Simulation summary

In0.75Ga0.25As/In0.3125Al0.6875As0.5625Sb0.4375 on InP(001); HSE06 + SOC; conduction band offset (In0.3125Al0.6875As0.5625Sb0.4375 relative to In0.75Ga0.25As): 1.07 eV; valence band offset (In0.75Ga0.25As relative to In0.3125Al0.6875As0.5625Sb0.4375): -0.132 eV; computed band gap Eg of In0.75Ga0.25As: 0.448 eV; computed band gap Eg of In0.3125Al0.6875As0.5625Sb0.4375: 1.38 eV